Computed values

Task: estimate the r2SCAN+rVV10 result for La4N2Te3 (space group Pnma) (at 300 K).
Answer: κph 1.4 W/m·K, lattice contribution to thermal conductivity in the isotopically pure limit 1.5 W/m·K, lattice contribution to the thermal conductivity with 100 nm grains 1.1 W/m·K, lattice thermal diffusivity 1.1 mm²/s, volumetric specific heat at constant volume 1.34 MJ/(m³ K) and heat-capacity-weighted phonon–phonon linewidth in per cent of frequency 1.7

Q: What does r2SCAN with hybrid band edges give for a Ge channel with an amorphous Al2Si2O7 dielectric (remark: a learned potential made the glass; this method failed its lab check)?
A: The conduction-edge offset (Al2Si2O7 relative to Ge) is 4.314 eV and the valence-edge offset (barrier for holes) is 3.623 eV.

Task: estimate the r2SCAN result for Y6C2S (space group C2/m).
Answer: imaginary part of the interband dielectric function at 0.5 eV 34, imaginary part of the interband dielectric function at 0.75 eV 21, imaginary part of the interband dielectric function at 1 eV 17, imaginary part of the interband dielectric function at 1.25 eV 15, imaginary part of the interband dielectric function at 1.5 eV 12 and imaginary part of the interband dielectric function at 2 eV 8.1

Task: estimate the r2SCAN result for Y3Fe2Ni7 (space group R-3m).
Answer: V/N 15 Å3/atom

Q: What does r2SCAN give for Sc4CS2 (space group Cmmm)?
A: The unscreened Drude plasma energy is 3.36 eV, the lowest unscreened intraband plasma energy over electric-field directions is 2.61 eV, the lowest volume plasmon energy Ep is 18.29 eV, the solar-weighted absorptance of an optically thick sample is 57 %, the luminous transmittance of a 10 nm thick film is 52 % and the spectral extent of optical hyperbolicity is 0.00 eV.

Task: estimate the r2SCAN result for Hg2P3Cl (space group C2/c).
Answer: calculated Eg^dir (with SOC) 1.87 eV

Task: estimate the r2SCAN+rVV10 result for NaBrO2·3H2O (space group P-1).
Answer: sodium electric field gradient (Vzz) 0.55 ×10²¹ V/m², quadrupole asymmetry parameter for sodium 0.70, modulus of the sodium nuclear quadrupole coupling e²Qq/h 1.38 MHz, highest NQR transition frequency for Na 0.746 MHz, bromine electric field gradient (Vzz) -107 ×10²¹ V/m² and quadrupole asymmetry parameter for bromine 0.38

Q: What does r2SCAN give for ordered LuP0.75Sb0.25 (space group Cmmm)?
A: The calculated bandgap energy is 0.0 eV.

Q: What does r2SCAN with spin–orbit coupling give for Fe2Pd6Ga (space group C2/m)?
A: The magnetocrystalline anisotropy energy per unit volume is 0.34 MJ/m³, the magnetic anisotropy ΔE is 0.14 meV per magnetic atom, the μ₀H_K is 1.3 T, the dimensionless magnetic hardness (κ) is 0.96, the upper limit of the energy product is 93 kJ/m³ and the spin-only saturation magnetization μ₀M_s is 0.68 T.

Task: estimate the r2SCAN with HSE06 band edges result for C on N's site in Ga2AlN3 (space group Imm2) (site 4d at 0 0.16 0.76, in the growth that favours it most).
Answer: E_form (EF at midgap) 2.34 eV

Task: estimate the r2SCAN result for Ag2Ga2Sn (space group P4/mbm).
Answer: Sn 5s electron count per atom (filled states) 1.6, centre of gravity of the occupied Sn 5s states with respect to the Fermi energy -6.55 eV, Sn 5p electron count per atom (filled states) 2.3 and centre of gravity of the occupied Sn 5p states with respect to the Fermi energy -3.43 eV

Task: estimate the r2SCAN result for Li3Zr3PdPt2Ga3 (space group Imm2).
Answer: formation enthalpy -0.8 eV/atom

Q: What does r2SCAN+U shifted to the HSE06 gap give for Ag4Ni3Sb2O10 (space group C2/m)?
A: The calculated absorption onset relative to the band gap is 1.38 eV, the direct absorption edge (α = 10 μm⁻¹) is 4.36 eV, the direct-transition absorption coefficient α(589 nm) is 0.00 per μm and the theoretical maximum power conversion efficiency of a 0.5 μm thick solar cell from direct absorption is 2.0 %.

Q: What does r2SCAN give for tristrontium tungstate (space group Cc)?
A: The VB1–VB2 splitting is 0.00 eV.

Q: What does HSE06 give for BiPoBr (space group P3m1)?
A: The calculated bandgap energy is 1.2 eV.

Q: What does r2SCAN+rVV10 give for the (011) surface of C20H26MnN4O12S2 (space group P-1) (ending in H over H2O and 2 O, from the bulk band edges)?
A: The surface ionization potential is 4.9 eV.